First-principles data

At the PET-OMAD-S (machine-learned potential) level, SnCuGe in F-43m shows a volume of the conventional unit cell (Z = 4) of 231.1 Å³.
At the PET-OMat-S (machine-learned potential) level, BaPt3Cu2 in P6/mmm shows a volume of the conventional unit cell (6 atoms) of 111.0 Å³ and a volume per atom of 18.49 Å³.
According to PET-OMat-S (machine-learned potential), tetragonal GeP in I4mm has a volume of the conventional unit cell (Z = 2) of 73.10 Å³ and a volume per atom of 18.28 Å³.
At the HSE06 level, CsMgF3 in Pm-3m shows a volume of the conventional unit cell of 74.65 Å³, a number of formula units Z of 1 and a volume per atom of 14.93 Å³.
At the r2SCAN level, BaLa3Pd in Pm-3m, No. 221 shows a volume of the conventional unit cell of 206.3 Å³ and a number of formula units Z of 1.
According to PBEsol, BaCuTe2 in P4/nmm has a volume of the conventional unit cell of 235.1 Å³, a number of atoms in the cell of 8 and a volume per atom of 29.39 Å³.
At the SCAN+rVV10 level, RuAl2 in Fm-3m, No. 225 shows a volume of the conventional unit cell (12 atoms) of 193.3 Å³ and a volume per atom of 16.11 Å³.
At the MACE-MPA-0 (machine-learned potential) level, yttrium ruthenate pyrochlore shows a volume of the conventional unit cell (Z = 8) of 1080 Å³.
At the HSE06 level, AgSnON in Pmc21 shows a volume of the conventional unit cell (8 atoms) of 148.6 Å³ and a volume per atom of 18.58 Å³.
At the PBEsol level, Li3CeBiAs in C2/m, No. 12 shows a volume of the conventional unit cell of 486.0 Å³ and a number of atoms in the cell of 24.
According to PBEsol, ordered Hg0.5Cd0.5S0.5Te0.5 in P3m1, No. 156 has a volume of the conventional unit cell (4 atoms) of 118.3 Å³.
According to r2SCAN, Y2PdSn3 in Cm, No. 8 has a volume of the conventional unit cell (Z = 2) of 290.5 Å³.